Calculated properties

r²SCAN gives Ti3PtN (I4/mcm) a states at the Fermi level per eV per atom of its element (Ti 3d) of 0.69, a states at the Fermi level per eV per atom of its element (Pt 5d) of 0.21 and a states at the Fermi level per eV per atom of its element (N 2p) of 0.033.
r²SCAN gives potassium 5-azidotetrazolate (KCN7) (P2_1/c) an electrons per atom (filled shells, K 3p) of 6.0, a band centre from the valence band top (filled shells, K 3p) of -11.54 eV, an electrons per atom (filled shells, C 2p) of 2.0, a band centre from the valence band top (filled shells, C 2p) of -5.66 eV, an electrons per atom (filled shells, N 2p) of 3.1 and a band centre from the valence band top (filled shells, N 2p) of -3.97 eV.
r2SCAN+SOC predicts that CH4LiO3P (P2_1/c) has a valence spin splitting of 0.00 meV, a valence spin splitting coefficient α of 0.00 eV Å, a conduction spin splitting of 0.00 meV and a conduction spin splitting coefficient α of 0.00 eV Å.
r2SCAN and r2SCAN+rVV10 gives aluminum thiophosphate (AlPS4) (P222) (remark: signs depend on the cell's orientation) a Pockels coefficient (r52) of 0.39 pm/V, a Pockels coefficient (r41) of 0.16 pm/V and a Pockels coefficient (r63) of 0.12 pm/V.
r²SCAN predicts that alpha-sodium metavanadate (C2/c) has a formation energy of -2.50 eV/atom. Experiment gives it a formation enthalpy of -1147 kJ/mol (monoclinic, 298 K).
r2SCAN+rVV10 gives a random alloy of InGaAs (In fraction 0.489) (F-43m) a mixing energy of 18.1 meV/atom, an interaction parameter of 0.145 eV per shared site, a density of 5.51 g/cm³ and a volume above Vegard's law of -0.1 %.
r²SCAN gives a (10-2)-oriented surface of CaP4 (P2_1/c) (P termination above P and Ca) a surface energy of 0.74 J/m2.
r²SCAN predicts that Sn4NiSr (Cmcm) has an electrons per atom (filled shells, Ni 3d) of 9.0, a band centre from the Fermi level (filled shells, Ni 3d) of -2.08 eV, an electrons per atom (filled shells, Sn 5s) of 1.6, a band centre from the Fermi level (filled shells, Sn 5s) of -7.19 eV, an electrons per atom (filled shells, Sn 5p) of 2.8 and a band centre from the Fermi level (filled shells, Sn 5p) of -3.17 eV.
r2SCAN+U gives MnNa3Cl6 (P2_1/c) a mean Bader charge (Na) of 0.89 e, a mean Bader charge (Mn) of 1.63 e and a mean Bader charge (Cl) of -0.72 e.
r2SCAN+U gives Li4Co3FeP4O16 (Pm) a calculated least direct gap of 2.63 eV.
r2SCAN+rVV10 with HSE06 band edges predicts that Va_H in C15H13F (Cc) (4a site at x = 0.3, y = 0.29, z = 0.17, in equilibrium with the competing phases the host would decompose into) has a formation energy with Fermi level at valence band top (charge 0) of 1.04 eV and a formation energy with Fermi level at valence band top (charge -1) of 4.08 eV.
r²SCAN predicts that TcY6O12 (R-3) has a mean Bader charge (Y) of 2.23 e, a mean Bader charge (Tc) of 2.57 e and a mean Bader charge (O) of -1.33 e.
r²SCAN predicts that Zn4CoY5 (P4/mmm) has an elastic constant (C11) of 106 GPa, an elastic constant (C12) of 46.0 GPa, an elastic constant (C13) of 49.3 GPa, an elastic constant (C33) of 102 GPa, an elastic constant (C44) of 48.3 GPa and an elastic constant (C66) of 47.3 GPa.
r2SCAN+DMFT at 600 K gives NiLiN (P-6m2) (double counting: following, bands: r2scan, kelvin: 600) a magnetic ions' share of the states at the poorer edge of the gap by DMFT, taken as 0 if there is no gap or a wide band sets it of 0.00 %.
WC gives CoPb2SbO6 (Fm-3m) (remark: doubtful: the cells may be in different spin or electronic states, so their differences needn't come from the stated change) a magnetic moment of 0.38 μB/atom.
MS-PBEl gives In5Mg3Pt4 (P-43m) a volume of 21.3 Å³/atom.